## Sr2ZnBi5 [I4mm]
r2SCAN+rVV10 results
Sr-4d N(E_F) per eV per Sr atom: 0.35
Zn-3d N(E_F) per eV per Zn atom: 0.007
Bi-6s N(E_F) per eV per Bi atom: 0.036
Bi-6p N(E_F) per eV per Bi atom: 0.56

## Sb1 Te7 Y4 [P-4m2]
r2SCAN+rVV10 results
Y-4d N(E_F) per eV per Y atom: 0.073
Sb-5s N(E_F) per eV per Sb atom: 0.024
Sb-5p N(E_F) per eV per Sb atom: 0.32
Te-5s N(E_F) per eV per Te atom: 0.011
Te-5p N(E_F) per eV per Te atom: 0.12

## Ca1 Pt1 Sr1 [Pnma]
DFT (r2SCAN) results
Sr-4d N(E_F) per eV per Sr atom: 0.27
Ca-3d N(E_F) per eV per Ca atom: 0.21
Pt-5d N(E_F) per eV per Pt atom: 0.060

## Ag1 Au6 Zn4 [I-42m]
DFT (r2SCAN) results
Ag-4d N(E_F) per eV per Ag atom: 0.051
Au-5d N(E_F) per eV per Au atom: 0.055
Zn-3d N(E_F) per eV per Zn atom: 0.006

## Mn1 O6 Re1 Sr2 [P21/c]
r2SCAN+U results
Sr-4d N(E_F) per eV per Sr atom: 0.034
Mn-3d N(E_F) per eV per Mn atom: 0.046
Re-5d N(E_F) per eV per Re atom: 0.90
O-2p N(E_F) per eV per O atom: 0.095

## Au5 Ca4 In1 [P4/mmm]
DFT (r2SCAN) results
Ca-3d N(E_F) per eV per Ca atom: 0.58
Au-5d N(E_F) per eV per Au atom: 0.055
In-5s N(E_F) per eV per In atom: 0.14
In-5p N(E_F) per eV per In atom: 0.62

## Li2Ba3PaO6 [P-3m1]
DFT (r2SCAN) results
Ba-5d N(E_F) per eV per Ba atom: 0.21
Pa-6d N(E_F) per eV per Pa atom: 0.010
Pa-5f N(E_F) per eV per Pa atom: 0.057
O-2p N(E_F) per eV per O atom: 0.016

## Ca1 La2 Y6 [P-1]
DFT (r2SCAN) results
Ca-3d N(E_F) per eV per Ca atom: 0.46
La-5d N(E_F) per eV per La atom: 0.82
La-4f N(E_F) per eV per La atom: 0.11
Y-4d N(E_F) per eV per Y atom: 0.92

## Ag1 Pd8 Y3 [R3m]
DFT (r2SCAN) results
Y-4d N(E_F) per eV per Y atom: 0.43
Pd-4d N(E_F) per eV per Pd atom: 0.41
Ag-4d N(E_F) per eV per Ag atom: 0.020

## Al2 Ni4 Sc3 [C2/m]
DFT (r2SCAN) results
Sc-3d N(E_F) per eV per Sc atom: 0.66
Ni-3d N(E_F) per eV per Ni atom: 0.40
Al-3p N(E_F) per eV per Al atom: 0.47

## Y5InGa2 [I4/mcm]
DFT (r2SCAN) results
Y-4d N(E_F) per eV per Y atom: 0.74
In-5s N(E_F) per eV per In atom: 0.007
In-5p N(E_F) per eV per In atom: 0.12
Ga-4s N(E_F) per eV per Ga atom: 0.019
Ga-4p N(E_F) per eV per Ga atom: 0.26

## Rh2 S2 Sc7 [Imm2]
DFT (r2SCAN) results
Sc-3d N(E_F) per eV per Sc atom: 0.80
Rh-4d N(E_F) per eV per Rh atom: 0.18
S-3p N(E_F) per eV per S atom: 0.026

## Co1 Mn2 Rh9 [P4/mmm]
DFT (r2SCAN) results
Mn-3d N(E_F) per eV per Mn atom: 0.50
Co-3d N(E_F) per eV per Co atom: 0.87
Rh-4d N(E_F) per eV per Rh atom: 0.98

## O1 Sc4 Sn1 [C2/c]
DFT (r2SCAN) results
Sc-3d N(E_F) per eV per Sc atom: 0.47
Sn-5s N(E_F) per eV per Sn atom: 0.007
Sn-5p N(E_F) per eV per Sn atom: 0.099
O-2p N(E_F) per eV per O atom: 0.023

## Ga1 La2 Ni4 Sn3 [P-4m2]
DFT (r2SCAN) results
Sn-5p N(E_F) per eV per Sn atom: 0.46

## Eu3Pd4As4 [Pmmm]
DFT (r2SCAN) results
Eu-5d N(E_F) per eV per Eu atom: 0.22
Eu-4f N(E_F) per eV per Eu atom: 1.55
Pd-4d N(E_F) per eV per Pd atom: 0.20
As-4s N(E_F) per eV per As atom: 0.017
As-4p N(E_F) per eV per As atom: 0.30

## Co2 Se1 Te3 [C2/m]
r2SCAN+rVV10 results
Co-3d N(E_F) per eV per Co atom: 0.59
Te-5s N(E_F) per eV per Te atom: 0.014
Te-5p N(E_F) per eV per Te atom: 0.40
Se-4p N(E_F) per eV per Se atom: 0.43

## Co1 Ga2 V1 [P4/mmm]
DFT (r2SCAN) results
V-3d N(E_F) per eV per V atom: 0.84
Co-3d N(E_F) per eV per Co atom: 0.54
Ga-4s N(E_F) per eV per Ga atom: 0.005
Ga-4p N(E_F) per eV per Ga atom: 0.097

## La1 Ni10 Sr1 [Pmmm]
DFT (r2SCAN) results
Sr-4d N(E_F) per eV per Sr atom: 0.18
La-5d N(E_F) per eV per La atom: 0.21
La-4f N(E_F) per eV per La atom: 0.045
Ni-3d N(E_F) per eV per Ni atom: 0.70

## Mg18In11 [Cm]
DFT (r2SCAN) results
In-5s N(E_F) per eV per In atom: 0.10
In-5p N(E_F) per eV per In atom: 0.34

## Ni1 Ti2 V2 [I4/mmm]
DFT (r2SCAN) results
Ti-3d N(E_F) per eV per Ti atom: 0.95
V-3d N(E_F) per eV per V atom: 1.19
Ni-3d N(E_F) per eV per Ni atom: 0.40

## Fe1 Ga1 Ir2 [I4/mmm]
DFT (r2SCAN) results
Ir-5d N(E_F) per eV per Ir atom: 0.38
Fe-3d N(E_F) per eV per Fe atom: 0.71
Ga-4s N(E_F) per eV per Ga atom: 0.019
Ga-4p N(E_F) per eV per Ga atom: 0.11

## Cu2 La1 Mg4 [P42/mnm]
DFT (r2SCAN) results
La-5d N(E_F) per eV per La atom: 1.35
La-4f N(E_F) per eV per La atom: 0.080
Cu-3d N(E_F) per eV per Cu atom: 0.051

## Cu1 Pd2 Sn1 [Pmmn]
DFT (r2SCAN) results
Pd-4d N(E_F) per eV per Pd atom: 0.31
Cu-3d N(E_F) per eV per Cu atom: 0.11
Sn-5s N(E_F) per eV per Sn atom: 0.075
Sn-5p N(E_F) per eV per Sn atom: 0.52